r²SCAN gives La3Ni2Pd2Si4 (Immm) a DOS(E<sub>F</sub>) of 0.64 per eV per atom.
r²SCAN predicts that V<sub>5</sub>ZnAl<sub>4</sub> (P4/mmm, no. 123) has a DOS(E<sub>F</sub>) of 0.66 per eV per atom.
r²SCAN predicts that LaPdAl<sub>4</sub>Ge<sub>2</sub> (R-3m, no. 166) has a DOS(E<sub>F</sub>) of 0.20 per eV per atom.
r²SCAN predicts that Ba<sub>7</sub>In<sub>3</sub>N<sub>2</sub> (Cmmm, no. 65) has a DOS(E<sub>F</sub>) of 0.42 per eV per atom.
r2SCAN+rVV10 predicts that Sr4TlSb3O (I4/mcm) has a DOS(E<sub>F</sub>) of 0.16 per eV per atom.
r²SCAN gives YFe2Ga3 (Cmcm) a DOS(E<sub>F</sub>) of 0.48 per eV per atom.
r²SCAN predicts that Fe3S8 (R-3) has a DOS(E<sub>F</sub>) of 0.12 per eV per atom.
r²SCAN gives Sc<sub>6</sub>PtAu<sub>5</sub> (Immm, no. 71) a DOS(E<sub>F</sub>) of 0.58 per eV per atom.
r²SCAN predicts that CaMg3Rh4 (P4/mmm) has a DOS(E<sub>F</sub>) of 0.49 per eV per atom.
r²SCAN predicts that Eu<sub>2</sub>(AsO<sub>4</sub>)(CO<sub>3</sub>) (P-1, no. 2) has a DOS(E<sub>F</sub>) of 0.93 per eV per atom.
r2SCAN+rVV10 gives Cs<sub>2</sub>BeVS<sub>4</sub> (Fddd, no. 70) a DOS(E<sub>F</sub>) of 0.36 per eV per atom.
r2SCAN+rVV10 gives Sr4Fe3IrSi4 (Pm) a DOS(E<sub>F</sub>) of 0.41 per eV per atom.
r²SCAN gives Hf<sub>3</sub>TiV<sub>8</sub> (Cm, no. 8) a DOS(E<sub>F</sub>) of 1.43 per eV per atom.
r²SCAN gives CeAu2Cd (#225) a DOS(E<sub>F</sub>) of 0.86 per eV per atom.
r²SCAN gives Ca<sub>2</sub>Mg<sub>6</sub>In<sub>3</sub> (P-62m, no. 189) a DOS(E<sub>F</sub>) of 0.51 per eV per atom.
r²SCAN gives Ca<sub>5</sub>Ag<sub>2</sub>Zn (I4/mcm, no. 140) a DOS(E<sub>F</sub>) of 0.67 per eV per atom.
r2SCAN+rVV10 gives Y<sub>4</sub>AsTe<sub>3</sub> (I4/mmm, no. 139) a DOS(E<sub>F</sub>) of 0.41 per eV per atom.
r²SCAN predicts that MnNiP<sub>2</sub> (Pmn2<sub>1</sub>, no. 31) has a DOS(E<sub>F</sub>) of 0.47 per eV per atom.
r²SCAN predicts that Cr<sub>2</sub>CoNi<sub>9</sub> (P4/mmm, no. 123) has a DOS(E<sub>F</sub>) of 1.22 per eV per atom.
r²SCAN predicts that Sr<sub>3</sub>Rh<sub>2</sub>Ga<sub>4</sub> (C2/m, no. 12) has a DOS(E<sub>F</sub>) of 0.56 per eV per atom.
r²SCAN predicts that CaNi<sub>2</sub>In<sub>9</sub> (P6/mmm, no. 191) has a DOS(E<sub>F</sub>) of 0.44 per eV per atom.
r²SCAN predicts that Ni<sub>3</sub>Al<sub>2</sub> (P6<sub>3</sub>/mmc, no. 194) has a DOS(E<sub>F</sub>) of 0.23 per eV per atom.
r²SCAN predicts that Zr<sub>2</sub>TcIr (Fm-3m, no. 225) has a DOS(E<sub>F</sub>) of 0.22 per eV per atom.
r²SCAN gives YCrAl<sub>11</sub> (C2/m, no. 12) a DOS(E<sub>F</sub>) of 0.39 per eV per atom.